Calculated properties

When Mn$_{2}$RuTe$_{6}$ (P-31m) is calculated with r2SCAN+rVV10, the Mn 3d orbital occupancy per atom is 5.5, the manganese 3d band centre (filled states only, Fermi level at zero) is -3.39 eV, the Ru 4d orbital occupancy per atom is 7.5, the ruthenium 4d band centre (filled states only, Fermi level at zero) is -2.09 eV, the Te 5s orbital occupancy per atom is 1.9 and the tellurium 5s band centre (filled states only, Fermi level at zero) is -11.38 eV. When LaSb (lanthanum monoantimonide) (P4/mmm) is calculated with r2SCAN+rVV10, the La 5d orbital occupancy per atom is 2.1, the La 4f orbital occupancy per atom is 0.2, the lanthanum 4f band centre (filled states only, Fermi level at zero) is -1.61 eV, the Sb 5s orbital occupancy per atom is 1.6, the antimony 5s band centre (filled states only, Fermi level at zero) is -9.24 eV and the Sb 5p orbital occupancy per atom is 3.5. When NiIrAsO$_{6}$ (P-31c) is calculated with r2SCAN+U, the As 4p orbital occupancy per atom is 1.1, the arsenic 4p band centre (filled states only, Fermi level at zero) is -7.00 eV, the O 2p orbital occupancy per atom is 4.9 and the oxygen 2p band centre (filled states only, Fermi level at zero) is -4.42 eV. We ran r2SCAN+U on NiSb$_{2}$O$_{6}$ (nickel(II) antimonate) (P321) and found that its Ni 3d orbital occupancy per atom is 8.2, its barycentre of the filled part of the Ni 3d band referenced to the valence band edge E$_{v}$ is -2.22 eV, its Sb 5s orbital occupancy per atom is 0.7, its barycentre of the filled part of the Sb 5s band referenced to the valence band edge E$_{v}$ is -8.91 eV, its Sb 5p orbital occupancy per atom is 1.1 and its barycentre of the filled part of the Sb 5p band referenced to the valence band edge E$_{v}$ is -5.53 eV. We ran DFT (r2SCAN) on LaMg$_{2}$CuAu$_{4}$ (R-3m) and found that its La 5d orbital occupancy per atom is 2.2, its lanthanum 5d band centre (filled states only, Fermi level at zero) is -2.38 eV, its La 4f orbital occupancy per atom is 0.2, its lanthanum 4f band centre (filled states only, Fermi level at zero) is -2.17 eV, its Cu 3d orbital occupancy per atom is 9.8 and its copper 3d band centre (filled states only, Fermi level at zero) is -2.56 eV. We ran r2SCAN+rVV10 on K$_{3}$Pb$_{2}$PaTe$_{6}$ (C2/m) and found that its Pa 5f orbital occupancy per atom is 1.7, its barycentre of the filled part of the Pa 5f band referenced to the valence band edge E$_{v}$ is -0.70 eV, its Te 5s orbital occupancy per atom is 1.7, its barycentre of the filled part of the Te 5s band referenced to the valence band edge E$_{v}$ is -9.97 eV, its Te 5p orbital occupancy per atom is 4.6 and its barycentre of the filled part of the Te 5p band referenced to the valence band edge E$_{v}$ is -1.38 eV. When Zr$_{3}$Ir$_{2}$Pd (Cmmm) is calculated with DFT (r2SCAN), the Zr 4d orbital occupancy per atom is 3.0, the zirconium 4d band centre (filled states only, Fermi level at zero) is -3.06 eV, the Ir 5d orbital occupancy per atom is 8.0, the iridium 5d band centre (filled states only, Fermi level at zero) is -3.45 eV, the Pd 4d orbital occupancy per atom is 9.2 and the palladium 4d band centre (filled states only, Fermi level at zero) is -3.81 eV. We ran r2SCAN+rVV10 on La2AsSe (R-3m) and found that its La 5d orbital occupancy per atom is 2.0, its La 4f orbital occupancy per atom is 0.2, its lanthanum 4f band centre (filled states only, Fermi level at zero) is -2.35 eV, its As 4s orbital occupancy per atom is 1.5, its arsenic 4s band centre (filled states only, Fermi level at zero) is -10.59 eV and its As 4p orbital occupancy per atom is 3.7. We ran r2SCAN+rVV10 on Ag$_{2}$MgSbS$_{4}$ (I-4) and found that its Ag 4d orbital occupancy per atom is 9.8, its silver 4d band centre (filled states only, Fermi level at zero) is -3.76 eV, its Sb 5s orbital occupancy per atom is 1.7, its antimony 5s band centre (filled states only, Fermi level at zero) is -9.82 eV, its Sb 5p orbital occupancy per atom is 2.3 and its S 3p orbital occupancy per atom is 4.9. We ran DFT (r2SCAN) on Rh2HfIn (Fm-3m) and found that its In 5p orbital occupancy per atom is 2.3 and its indium 5p band centre (filled states only, Fermi level at zero) is -3.78 eV. We ran DFT (r2SCAN) on Ba$_{3}$MgIn (Cmcm) and found that its Ba 5p orbital occupancy per atom is 6.0, its barium 5p band centre (filled states only, Fermi level at zero) is -14.37 eV, its In 5s orbital occupancy per atom is 1.7, its indium 5s band centre (filled states only, Fermi level at zero) is -4.93 eV, its In 5p orbital occupancy per atom is 3.4 and its indium 5p band centre (filled states only, Fermi level at zero) is -0.83 eV. We ran DFT (r2SCAN) on Fe$_{4}$Pt$_{5}$Ag (P4/mmm) and found that its Fe 3d orbital occupancy per atom is 6.5, its iron 3d band centre (filled states only, Fermi level at zero) is -3.38 eV, its Pt 5d orbital occupancy per atom is 9.1, its platinum 5d band centre (filled states only, Fermi level at zero) is -3.56 eV, its Ag 4d orbital occupancy per atom is 9.8 and its silver 4d band centre (filled states only, Fermi level at zero) is -4.50 eV. When Cs$_{2}$U$_{3}$OsO$_{12}$ (R-3m) is calculated with DFT (r2SCAN), the Os 5d orbital occupancy per atom is 5.1, the osmium 5d band centre (filled states only, Fermi level at zero) is -5.07 eV, the O 2p orbital occupancy per atom is 4.6 and the oxygen 2p band centre (filled states only, Fermi level at zero) is -3.93 eV. We ran DFT (r2SCAN) on La$_{3}$Rh$_{2}$Cu$_{2}$Ge$_{4}$ (Immm) and found that its Cu 3d orbital occupancy per atom is 9.7, its copper 3d band centre (filled states only, Fermi level at zero) is -3.41 eV, its Ge 4s orbital occupancy per atom is 1.4, its germanium 4s band centre (filled states only, Fermi level at zero) is -8.94 eV, its Ge 4p orbital occupancy per atom is 3.0 and its germanium 4p band centre (filled states only, Fermi level at zero) is -2.89 eV. When C2H12BI3N2 (P21/m) is calculated with r2SCAN+rVV10, the N 2p orbital occupancy per atom is 3.7, the barycentre of the filled part of the N 2p band referenced to the valence band edge E$_{v}$ is -7.11 eV, the I 5p orbital occupancy per atom is 5.2 and the barycentre of the filled part of the I 5p band referenced to the valence band edge E$_{v}$ is -1.36 eV. We ran DFT (r2SCAN) on Ti$_{4}$PdBi$_{2}$ (I4/mcm) and found that its Ti 3d orbital occupancy per atom is 2.9, its titanium 3d band centre (filled states only, Fermi level at zero) is -1.62 eV, its Pd 4d orbital occupancy per atom is 9.1, its palladium 4d band centre (filled states only, Fermi level at zero) is -4.28 eV, its Bi 6s orbital occupancy per atom is 1.7 and its bismuth 6s band centre (filled states only, Fermi level at zero) is -11.47 eV. We ran DFT (r2SCAN) on TiPtAuZn (F-43m) and found that its Zn 3d orbital occupancy per atom is 10 and its zinc 3d band centre (filled states only, Fermi level at zero) is -7.66 eV. When Sr3YIr8 (R3m) is calculated with DFT (r2SCAN), the Y 4d orbital occupancy per atom is 2.1, the yttrium 4d band centre (filled states only, Fermi level at zero) is -2.84 eV, the Ir 5d orbital occupancy per atom is 8.1 and the iridium 5d band centre (filled states only, Fermi level at zero) is -2.62 eV. We ran r2SCAN+rVV10 on RaSnS$_{2}$ (P2$_{1}$/c) and found that its Sn 5s orbital occupancy per atom is 1.7, its barycentre of the filled part of the Sn 5s band referenced to the valence band edge E$_{v}$ is -5.36 eV, its Sn 5p orbital occupancy per atom is 2.0, its S 3p orbital occupancy per atom is 5.0 and its barycentre of the filled part of the S 3p band referenced to the valence band edge E$_{v}$ is -1.97 eV. When Li2MgHfSe4 (P2/m) is calculated with DFT (r2SCAN), the Hf 5d orbital occupancy per atom is 2.6, the Se 4p orbital occupancy per atom is 5.0 and the barycentre of the filled part of the Se 4p band referenced to the valence band edge E$_{v}$ is -2.25 eV. When CuNbO$_{3}$ (P2$_{1}$/c) is calculated with DFT (r2SCAN), the Cu 3d orbital occupancy per atom is 9.7, the barycentre of the filled part of the Cu 3d band referenced to the valence band edge E$_{v}$ is -0.87 eV, the Nb 4d orbital occupancy per atom is 2.6, the barycentre of the filled part of the Nb 4d band referenced to the valence band edge E$_{v}$ is -5.67 eV, the O 2p orbital occupancy per atom is 4.9 and the barycentre of the filled part of the O 2p band referenced to the valence band edge E$_{v}$ is -4.87 eV. We ran DFT (r2SCAN) on AgGa2Al2 (R-3m) and found that its Al 3p orbital occupancy per atom is 2.1 and its aluminum 3p band centre (filled states only, Fermi level at zero) is -4.44 eV. We ran DFT (r2SCAN) on Ta$_{2}$WZn (P4/mmm) and found that its Ta 5d orbital occupancy per atom is 4.2, its tantalum 5d band centre (filled states only, Fermi level at zero) is -2.39 eV, its W 5d orbital occupancy per atom is 5.1, its tungsten 5d band centre (filled states only, Fermi level at zero) is -2.39 eV, its Zn 3d orbital occupancy per atom is 9.9 and its zinc 3d band centre (filled states only, Fermi level at zero) is -7.41 eV. When La6Rh2Sn (C2/m) is calculated with DFT (r2SCAN), the La 5d orbital occupancy per atom is 2.2, the lanthanum 5d band centre (filled states only, Fermi level at zero) is -1.65 eV, the La 4f orbital occupancy per atom is 0.2, the lanthanum 4f band centre (filled states only, Fermi level at zero) is -1.56 eV, the Rh 4d orbital occupancy per atom is 8.2 and the rhodium 4d band centre (filled states only, Fermi level at zero) is -2.75 eV.